When Na3Cu4S4 (Pbam) is measured, the band gap is 0 eV (metallic, no gap). At the HSE06 level, orthorhombic Na3Cu4S4 (Pbam, no. 55) shows a theoretical energy gap of 0.00 eV.
At the r²SCAN level, hexagonal Na3HoSi2O7 (P6_3/m, no. 176) shows a CBM effective mass of 0.52 mₑ.
According to r2SCAN+rVV10, tetragonal Ba2Sr2P2O (I4/mmm, no. 139) has a me* (∥ ab) of 0.22 mₑ and an effective mass of electrons along the crystallographic c axis of 1.0 mₑ.
At the r²SCAN level, monoclinic CuGaTeS (Cc, no. 9) shows an ω_max of 346 cm^-1, a highest LO phonon frequency at Γ of 346 cm^-1, a mean phonon frequency of 169 cm^-1, a θD (from mean phonon frequency) of 325 K, a width of the widest forbidden frequency range between phonon bands of 51 cm^-1 and a vibrational zero-point energy of 31.5 meV atom⁻¹.
According to r2SCAN with HSE06 band edges, the Sr vacancy (Vac_Sr) in orthorhombic SrVO2(SeO3)F (Pbca, no. 61) has a photoluminescence linewidth at room temperature for recombination of a conduction-band electron with the defect in charge state -1 of 0.63 eV.
At the r2SCAN+U level, monoclinic manganous carbonate (MnCO3) (P2/c, no. 13) shows a hole mass 11° off the ab-plane normal of 9.7 mₑ, an effective hole mass parallel to b of 9.8 mₑ and a hole mass 11° off the a-axis of 24 mₑ.
According to r²SCAN, tetragonal HfZr2Zn2 (P4/mbm, no. 127) has an interband ε2 at 0.5 eV of 70, an interband ε2 at 0.75 eV of 39, an interband ε2 at 1 eV of 30, an interband ε2 at 1.25 eV of 20, an interband ε2 at 1.5 eV of 13 and an interband ε2 at 2 eV of 11.
According to r²SCAN, YbNiIn4 (Cmcm) has an electric field gradient (EFG) Vzz at nickel nuclei of -1.07 ×10²¹ V/m², an asymmetry parameter η of the Ni EFG tensor of 0.84, an abs(CQ) for Ni of 4.19 MHz and a highest NQR transition frequency for Ni of 2.33 MHz.
According to r²SCAN, hexagonal Ti2ZrC (P6_3/mmc, no. 194) has an average DOS within approximately ±0.2 eV of the Fermi level of 0.624 states/eV per atom.
At the r2SCAN + spin-orbit coupling level, monoclinic MnPt2Zn6 (C2/m, no. 12) shows a magnetocrystalline anisotropy constant of 0.37 MJ/m³, a magnetocrystalline energy of 0.30 meV per magnetic atom, a μ₀H_K of 2.4 T, a magnetic hardness parameter of 1.72, an upper limit of the energy product of 31 kJ/m³ and a spin magnetization of 0.40 T.
According to r2SCAN+rVV10, rhombohedral ScPSe3 (R-3, no. 148) has a distance between nearest phosphorus atoms of 2.26 Å, a NN P–Se separation of 2.29 Å and a NN Sc–Se separation of 2.71 Å.
According to r2SCAN+rVV10, massicot (plumbous oxide) (+1% (100) biaxial strain) (remark: without LO-TO splitting) has a highest Γ-point phonon frequency of 445 cm^-1.